Q: What does HSE06 with spin–orbit coupling give for hole transport in Ba<sub>2</sub>La<sub>2</sub>O<sub>12</sub>W<sub>2</sub>Zn (#148)?
A: The thermopower S with 1e+18 carriers/cm³ at 900 K is 828 μV K⁻¹, the thermopower S with 1e+19 carriers/cm³ at 900 K is 629 μV K⁻¹, the thermopower S with 1e+20 carriers/cm³ at 900 K is 431 μV K⁻¹ and the thermopower S with 1e+21 carriers/cm³ at 900 K is 233 μV K⁻¹.